First-principles data

DFT (r2SCAN) gives K3Lu(BO3)2 [Pnnm] an absolute value of the nuclear quadrupole coupling constant of boron of 2.55 MHz and a highest zero-field quadrupole resonance frequency of the B nuclei of 1.28 MHz.

DFT (r2SCAN) gives As1 C1 Nb1 V1 [P63mc] an absolute value of the nuclear quadrupole coupling constant of arsenic of 50.2 MHz and a highest zero-field quadrupole resonance frequency of the As nuclei of 25.1 MHz.

DFT (r2SCAN) predicts that As2 B1 Ni6 [P-62m] has an absolute value of the nuclear quadrupole coupling constant of arsenic of 45.3 MHz and a highest zero-field quadrupole resonance frequency of the As nuclei of 22.7 MHz.

DFT (r2SCAN) predicts that Hf1 Mn2 Pt9 [P4/mmm] has an absolute value of the nuclear quadrupole coupling constant of manganese of 0.344 MHz and a highest zero-field quadrupole resonance frequency of the Mn nuclei of 0.103 MHz.

r2SCAN+rVV10 predicts that Au3 Cs1 Na2 Sb2 [R-3m] has an absolute value of the nuclear quadrupole coupling constant of sodium of 1.76 MHz, a highest zero-field quadrupole resonance frequency of the Na nuclei of 0.881 MHz, a V_zz at the Sb nucleus of 5.39 ×10²¹ V/m², an EFG asymmetry parameter η at the Sb site of 0.00, an absolute value of the nuclear quadrupole coupling constant of antimony of 70.8 MHz and a highest zero-field quadrupole resonance frequency of the Sb nuclei of 21.2 MHz.

DFT (r2SCAN) gives La3 Ni2 Rh1 Sn3 [P-62m] an absolute value of the nuclear quadrupole coupling constant of nickel of 37.9 MHz, a highest zero-field quadrupole resonance frequency of the Ni nuclei of 18.9 MHz, a V_zz at the Rh nucleus of 3.35 ×10²¹ V/m², an EFG asymmetry parameter η at the Rh site of 0.00, a V_zz at the Sn nucleus of 9.49 ×10²¹ V/m² and an EFG asymmetry parameter η at the Sn site of 0.80.

DFT (r2SCAN) gives N1 S2 Sc6 [P21/c] an absolute value of the nuclear quadrupole coupling constant of sulfur of 2.82 MHz and a highest zero-field quadrupole resonance frequency of the S nuclei of 1.49 MHz.

DFT (r2SCAN) gives Mg2Ag3In [C2/c] an absolute value of the nuclear quadrupole coupling constant of indium of 54.1 MHz and a highest zero-field quadrupole resonance frequency of the In nuclei of 8.44 MHz.